First-principles data

[LDA (VWN)] 3R-WSe2 (R3m) (remark: doubtful: it includes the strain energy of another functional's geometry): relative energy vs. the 2H polytype = 2.41 meV per atom